Compound; Space group; Theory; Result
AgCd₂BO₄; I-42m; HSE06; "conventional cell volume (Z = 2) 199.6 Å³; volume per atom 12.48 Å³"
PtCuAl₂; Imm2; MACE-MPA-0 (machine-learned potential); cell volume (Z = 2) 114.0 Å³
zinc telluride; P6₄22; PBEsol; "conventional cell volume 150.7 Å³; number of formula units Z 3"
ZrTiZn₄; F-43m; r²SCAN; "unit-cell volume 376.6 Å³; number of formula units Z 4"
CdAlAsSe; R3m; r²SCAN; "unit cell volume (hexagonal axes) 304.9 Å³; number of atoms in the cell 12"
MgVO₃; Cmcm; r²SCAN; "volume of the conventional unit cell 276.6 Å³; number of atoms in the cell 20"
SrSn₂Te₃; P-3m1; TPSS; "cell volume 207.6 Å³; number of atoms in the cell 6"
tungsten(VI) oxide; P2₁/c; r²SCAN; "volume of the unit cell 212.4 Å³; number of formula units Z 4; volume per atom 13.27 Å³"
Sr₃CoC₃N₃; P6₃/m; r²SCAN+rVV10; "unit cell volume 347.4 Å³; number of atoms in the cell 20"
CoPdCu; Imm2; MACE-MPA-0 (machine-learned potential); unit cell volume (Z = 2) 77.99 Å³
yttrium disulfide; P-1; MS0; "cell volume 139.0 Å³; number of atoms in the cell 6"
La₂MgNiO₆; R-3; r²SCAN; "cell volume (hexagonal axes) 342.0 Å³; number of atoms in the cell 30; volume per atom 11.40 Å³"
ScC; P-6m2; PBEsol; volume of the unit cell (16 atoms) 196.3 Å³
GaAl₂Sb₃; I-4m2; PBE+D3(BJ); "unit cell volume (12 atoms) 347.4 Å³; volume per atom 28.95 Å³"
Hf2Fe2Ir2InGa; P-4m2; PBEsol; "unit cell volume 239.3 Å³; number of formula units Z 2"
Li₂ThN₂; P-3m1; r²SCAN; "conventional cell volume (Z = 1) 65.00 Å³; volume per atom 13.00 Å³"